Simulation summary

compound; symmetry; measured; method; result
silver cobalt fluoride AgCoF₃; #2; -; r2SCAN+U shifted to the HSE06 gap; "long-wavelength refractive index 1.63; electronic dielectric constant 2.67; index of refraction at 589 nm 1.66; birefringence Δn at long wavelengths 0.005; birefringence (λ = 589 nm) 0.005; Abbe coefficient 35"
samarium dysprosium nitride Sm₅DyN₆; #12; -; r2SCAN shifted to the HSE06 gap; "long-wavelength refractive index 3.46; electronic dielectric constant 12.0; index of refraction at 589 nm 2.77; birefringence Δn at long wavelengths 0.008; birefringence (λ = 589 nm) 0.005; energy at which direct absorption first reaches 1 per micrometre 0.92 eV"
thallium lanthanum bismuth selenide Tl₂LaBiSe₄; #10; -; r2SCAN shifted to the HSE06 gap + SOC; "long-wavelength refractive index 3.48; electronic dielectric constant 12.1; index of refraction at 589 nm 4.32; birefringence Δn at long wavelengths 0.156; birefringence (λ = 589 nm) 0.193; energy at which direct absorption first reaches 1 per micrometre 1.03 eV"
barium indium selenide Ba₅InSe₆; #12; -; r2SCAN+rVV10 shifted to the HSE06 gap; "long-wavelength refractive index 2.76; electronic dielectric constant 7.63; index of refraction at 589 nm 2.56; birefringence Δn at long wavelengths 0.461; birefringence (λ = 589 nm) 0.180; energy at which direct absorption first reaches 1 per micrometre 0.64 eV"
Ba₂V(BO₃)₂; #12; -; r2SCAN+U shifted to the HSE06 gap; "long-wavelength refractive index 1.85; electronic dielectric constant 3.41; index of refraction at 589 nm 1.87; birefringence Δn at long wavelengths 0.096; birefringence (λ = 589 nm) 0.104; Abbe coefficient 44"
TlOs(SO₄)₂; #12; -; r2SCAN shifted to the HSE06 gap; "long-wavelength refractive index 1.83; electronic dielectric constant 3.35; index of refraction at 589 nm 1.89; birefringence Δn at long wavelengths 0.113; birefringence (λ = 589 nm) 0.183; energy at which direct absorption first reaches 1 per micrometre 2.57 eV"
Ca(SeH)I; #186; -; r2SCAN+rVV10 shifted to the HSE06 gap; "long-wavelength refractive index 1.93; electronic dielectric constant 3.72; index of refraction at 589 nm 1.98; birefringence Δn at long wavelengths 0.003; birefringence (λ = 589 nm) 0.010; Abbe coefficient 23"
potassium zinc hydride K₂ZnH₄; #62; -; r2SCAN shifted to the HSE06 gap; "long-wavelength refractive index 1.70; electronic dielectric constant 2.88; index of refraction at 589 nm 1.74; birefringence Δn at long wavelengths 0.002; birefringence (λ = 589 nm) 0.004; Abbe coefficient 25"
sodium thallium rhenium bromide NaTlReBr₆; #163; -; r2SCAN+rVV10 shifted to the HSE06 gap; "long-wavelength refractive index 2.08; electronic dielectric constant 4.35; index of refraction at 589 nm 2.25; birefringence Δn at long wavelengths 0.019; birefringence (λ = 589 nm) 0.041; energy at which direct absorption first reaches 1 per micrometre 2.49 eV"
C₈H₁₂N₂O₆; #14; -; r2SCAN+rVV10 shifted to the HSE06 gap; "long-wavelength refractive index 1.58; electronic dielectric constant 2.49; index of refraction at 589 nm 1.59; birefringence Δn at long wavelengths 0.056; birefringence (λ = 589 nm) 0.056; Abbe coefficient 51"
barium strontium titanium oxide Ba₂SrTi₂O₇; #139; -; r2SCAN shifted to the HSE06 gap; "long-wavelength refractive index 2.16; electronic dielectric constant 4.65; index of refraction at 589 nm 2.23; birefringence Δn at long wavelengths 0.040; birefringence (λ = 589 nm) 0.043; Abbe coefficient 21"
rubidium uranium plutonium oxide Rb₂UPuO₆; #225; -; r2SCAN shifted to the HSE06 gap; "long-wavelength refractive index 2.07; electronic dielectric constant 4.30; index of refraction at 589 nm 2.14; Abbe coefficient 19; energy at which direct absorption first reaches 1 per micrometre 3.36 eV; calculated offset of the absorption onset above the band gap 0.50 eV"
thallium gadolinium sulfide TlGdS₂; #194; -; r2SCAN+rVV10 shifted to the HSE06 gap; "long-wavelength refractive index 2.61; electronic dielectric constant 6.80; index of refraction at 589 nm 2.80; birefringence Δn at long wavelengths 0.052; birefringence (λ = 589 nm) 0.060; energy at which direct absorption first reaches 1 per micrometre 3.16 eV"
Ca₂MoO₄F; #12; -; r2SCAN+U shifted to the HSE06 gap; "long-wavelength refractive index 2.13; electronic dielectric constant 4.56; index of refraction at 589 nm 2.23; birefringence Δn at long wavelengths 0.327; birefringence (λ = 589 nm) 0.388; Abbe coefficient 15"
Rb-Li-Al-Bi compound Rb₂LiAlBi₂; #72; -; r2SCAN+rVV10 shifted to the HSE06 gap; "long-wavelength refractive index 2.98; electronic dielectric constant 8.88; index of refraction at 589 nm 3.65; birefringence Δn at long wavelengths 0.249; birefringence (λ = 589 nm) 0.311; energy at which direct absorption first reaches 1 per micrometre 1.30 eV"
Ba₃(BO₃)Br₃; #2; -; r2SCAN+rVV10 shifted to the HSE06 gap; "long-wavelength refractive index 1.81; electronic dielectric constant 3.26; index of refraction at 589 nm 1.83; birefringence Δn at long wavelengths 0.015; birefringence (λ = 589 nm) 0.016; Abbe coefficient 41"
strontium scandium oxide SrSc₂O₄; #15; -; r2SCAN shifted to the HSE06 gap; "long-wavelength refractive index 1.93; electronic dielectric constant 3.71; index of refraction at 589 nm 1.96; birefringence Δn at long wavelengths 0.020; birefringence (λ = 589 nm) 0.022; Abbe coefficient 40"
sodium cobalt gold oxide Na₄CoAuO₅; #63; -; r2SCAN+U shifted to the HSE06 gap; "long-wavelength refractive index 1.91; electronic dielectric constant 3.67; index of refraction at 589 nm 1.98; birefringence Δn at long wavelengths 0.070; birefringence (λ = 589 nm) 0.088; Abbe coefficient 19"
barium manganese nitride Ba₃Mn₃N₅; #2; -; r2SCAN shifted to the HSE06 gap; "long-wavelength refractive index 3.42; electronic dielectric constant 11.7; index of refraction at 589 nm 3.56; birefringence Δn at long wavelengths 0.941; birefringence (λ = 589 nm) 0.825; energy at which direct absorption first reaches 1 per micrometre 1.15 eV"
CaMgS2; P4/mmm; -; r2SCAN shifted to the HSE06 gap; "long-wavelength refractive index 2.23; electronic dielectric constant 4.98; index of refraction at 589 nm 2.33; birefringence Δn at long wavelengths 0.002; birefringence (λ = 589 nm) 0.005; Abbe coefficient 18"
Na₃OCl; #221; -; r2SCAN shifted to the HSE06 gap; "long-wavelength refractive index 1.61; electronic dielectric constant 2.58; index of refraction at 589 nm 1.64; Abbe coefficient 22; energy at which direct absorption first reaches 1 per micrometre 3.59 eV; calculated offset of the absorption onset above the band gap 0.01 eV"
NaTa(BO3)2; R-3; -; r2SCAN shifted to the HSE06 gap; "long-wavelength refractive index 1.80; electronic dielectric constant 3.24; index of refraction at 589 nm 1.83; birefringence Δn at long wavelengths 0.114; birefringence (λ = 589 nm) 0.121; Abbe coefficient 39"
cesium lanthanum fluoride Cs₃LaF₆; #12; -; r2SCAN shifted to the HSE06 gap; "long-wavelength refractive index 1.48; electronic dielectric constant 2.18; index of refraction at 589 nm 1.48; birefringence Δn at long wavelengths 0.003; birefringence (λ = 589 nm) 0.003; Abbe coefficient 78"
AgNO3; R3m; AgNO3 (Pbca): refractive index = 1.744 (293 K); r2SCAN shifted to the HSE06 gap; "long-wavelength refractive index 1.83; electronic dielectric constant 3.35; index of refraction at 589 nm 1.87; birefringence Δn at long wavelengths 0.342; birefringence (λ = 589 nm) 0.378; Abbe coefficient 26"